Calculations on matlockite-type BaIF in P4/nmm, No. 129 (at 300 K) with r²SCAN+rVV10 yield a median mean free path of heat carriers of 10 nm, a median group velocity of heat-carrying phonons of 1.6 km s⁻¹ and a median τ of heat-carrying phonons of 6.8 ps.

Calculations on BaMgIn3 in I-4m2, No. 119 (+1% biaxial strain in the (001) plane, other dimensions held) with SevenNet-0 (machine-learned potential) yield a frequency of the lowest Γ-point optical mode (negative values denote imaginary frequencies) of 25.67 cm⁻¹.

Calculations on NaYRuH6 in F-43m with r2SCAN meta-GGA yield a max. phonon frequency of 1894 cm⁻¹, an average phonon frequency of 788 cm⁻¹, a Debye temperature from the mean lattice vibrational frequency of 1511 K, a width of the largest phonon bandgap of 674 cm⁻¹, a ZPVE of 146.5 meV/atom and a specific heat at constant volume at 298 K of 0.493 J/(g K).

With r²SCAN+rVV10, we obtain for the SrMg2Bi2 (0001) [P-3m1]/Bi2Te2S (0001) [R-3m] interface a work of separation (WoS) of 0.375 J m⁻² and a shortest distance across the interface of 3.08 Å.